DFT results

Task: estimate the r²SCAN+rVV10 result for the (30-2) surface of Tl2PbGeS4 (P21/c) (ending in TlPbGeS3 over TlS, from the bulk band edges).
Answer: surface electron affinity 3.5 eV

Task: estimate the r2SCAN meta-GGA result for the (0 1 0) face of ordered Cd₀.₅Zn₀.₅S (Pmc2₁) (CdS-terminated, with Zn beneath, from the bulk band edges).
Answer: surface electron affinity 4.1 eV

Q: What does DFT (PBEsol) give for the (0 1 0) face of Bi₃AsS₃ (P2₁/m) (4.1 Å thick film)?
A: The surface electron affinity is 4.2 eV.

Task: estimate the r²SCAN+rVV10 result for the (0 0 1) face of PbTe₂ (Pa3̄) (11.4 Å thick film).
Answer: surface electron affinity 3.8 eV

Task: estimate the HSE06 hybrid DFT result for the (0 0 1) face of SnMgCaO₄ (Imma) (Ca-terminated, with 2 O beneath, from the bulk band edges).
Answer: surface electron affinity 1.6 eV

Q: What does HSE06 hybrid DFT give for the (011) surface of ZnSeO4·H2O (C2/c) (ending in O (out of 3 O) over 2 O (out of 3 O) and SeH, from the bulk band edges)?
A: The surface electron affinity is 4.2 eV.

Q: What does r²SCAN+U give for the (1 0 0) face of orthoferrite FeTbO₃ (terminated by 2 O, with Tb beneath, from the bulk band edges) (remark: 4f levels left out)?
A: The surface electron affinity is 3.5 eV.

Task: estimate the HSE06 hybrid DFT result for the (1 0 0) face of MnRbCl₃ (Pm3̄m) (terminated by a half layer of RbCl, with MnCl₂ beneath, from the bulk band edges).
Answer: surface electron affinity 1.5 eV

Task: estimate the HSE06 hybrid DFT result for the (100) surface of AgInP2O7 (P21/c) (ending in O over O and P, from the bulk band edges).
Answer: surface electron affinity 3.9 eV

Task: estimate the HSE06 hybrid DFT result for the (0 0 1) face of Au₂BaS₂ (I4₁/amd) (terminated by a half layer of Au, with BaS₂ beneath, from the bulk band edges).
Answer: surface electron affinity 2.6 eV

Task: estimate the DFT (PBEsol) result for a neutral Ga vacancy in a sheet of GaSF (48-atom cell) (remark: doubtful).
Answer: electron affinity 6.4 eV

Measurements on MgO (rocksalt, Fm-3m) find a surface electron affinity of 0.85 eV (300 K).
Task: estimate the r2SCAN meta-GGA result for the (2 1 0) face of MgO (Fm3̄m) (MgO-terminated, with MgO beneath, from the bulk band edges).
Answer: surface electron affinity -0.1 eV